Simulation summary

| Compound | Symmetry | System | Functional | Remark | Result |
|---|---|---|---|---|---|
| La-Ti-Pt-Al compound LaTiPt2Al | I-4m2 | - | PBEsol+SOC | - | density of states within about 0.2 eV of the Fermi level 1.015 states/eV per atom |
| Ta-W compound TaW6 | I4/mmm | Mn at the W position (MnW) (site 3 of 3), 1 in 30 | r2SCAN | - | density of states within about 0.4 eV of the Fermi level 0.406 states/eV per atom; spin polarisation near the Fermi level 11.02 %; net spin moment of the cell 2.644 μB; largest spin moment on one atom 3.156 μB |
| sodium yttrium plutonium sulfide Na2YPuS4 | P2/m | - | r²SCAN shifted to the HSE06 gap | - | refractive index at 589 nm (nearly perpendicular to the ab plane) 2.20; refractive index at 589 nm (at 4° from a) 2.47; refractive index at 589 nm (along b) 2.52 |
| SrSiN2 | P2_1/c | Sm at the Sr position (SmSr) | HSE06 | 4f levels left out | transition level above valence band (+1/0) 3.10 eV; transition level below conduction band (+1/0) 0.98 eV; transition level above valence band (0/-1) 3.88 eV; transition level below conduction band (0/-1) 0.19 eV |